{"compound": "orthorhombic cesium beryllium fluoride (CsBeF3)", "space_group": "Pnma", "system": "electrons as charge carriers", "method": "HSE06+SOC", "maximum PF/τ at 300 K [×10¹⁰ W/(m K² s)]": 3.0, "maximum PF/τ at 600 K [×10¹⁰ W/(m K² s)]": 8.8, "maximum PF/τ at 900 K [×10¹⁰ W/(m K² s)]": 16}
{"compound": "Ge0.867Zn0.133Te", "space_group": "R3m", "system": "random solid solution", "method": "HSE06", "calculated band gap with SOC [eV]": 0.89, "calculated direct band gap [eV]": 1.23}
{"compound": "hexagonal ScB2N3", "space_group": "P63/m", "method": "rVV10", "me* [mₑ]": 0.47}
{"compound": "monoclinic cesium rubidium copper bromide (Cs2RbCu2Br6)", "space_group": "C2/m", "method": "HSE06", "magnitude of the largest Cu magnetic moment within atomic spheres [Bohr magnetons]": 0.29}
{"compound": "Rb3SeO4H", "space_group": "P-43m", "method": "SG4", "remark": "without LO-TO splitting", "ω_max(Γ) [1/cm]": 818}
{"compound": "SrCaP2", "space_group": "P-62m", "system": "(11-22) surface", "method": "r²SCAN+rVV10", "remark": "may be polar", "specific surface energy [J m⁻²]": 0.99}
{"compound": "tetragonal cupric oxide", "space_group": "P42/mmc", "method": "r²SCAN", "bulk elastic modulus [GPa]": 167}
{"compound": "a-O63.64La18.18Hf18.18", "system": "N_i, mean over sites", "method": "HSE06", "remark": "this method failed its lab check; a learned potential made the glass", "ε(2-/3-) − Ev [eV]": 2.41, "Ec − ε(2-/3-) [eV]": 2.92, "ε(+/-) − Ev [eV]": 2.45, "Ec − ε(+/-) [eV]": 2.88, "ε(-/3-) − Ev [eV]": 2.84, "Ec − ε(-/3-) [eV]": 2.49}
{"compound": "rhombohedral indium iridium oxide (In6IrO12)", "space_group": "R-3", "system": "(0001) slab, outermost layer 3 O, subsurface 3 O and 3 In", "method": "r²SCAN", "specific surface energy [J m⁻²]": 0.79}
{"compound": "triclinic C12H14N2O7S", "space_group": "P-1", "method": "r²SCAN+rVV10", "energy above the hull (EAH) [meV/atom]": 175, "atomisation energy per atom [eV per atom]": 4.86, "crystal density [g cm⁻³]": 1.66}
{"compound": "tetragonal intermetallic Ru2CoPtNi2", "space_group": "P4mm", "method": "GGA-PBEsol", "N(E) within ~0.2 eV of EF [states/eV per atom]": 1.276, "spin polarization near the Fermi level [%]": -12.66, "maximum site-projected spin moment [Bohr magnetons]": 0.919, "magnetocrystalline anisotropy K per atom (K > 0 for an easy axis) [meV/atom]": 0.012, "K_MCA (> 0 for an easy axis) [MJ/m³]": 0.164, "M_orb for the most magnetic atomic species [Bohr magnetons]": 0.034}
{"compound": "Ba2InSbO", "space_group": "P21/m", "method": "r²SCAN+rVV10", "average volume per atom [Å^3/atom]": 31.9}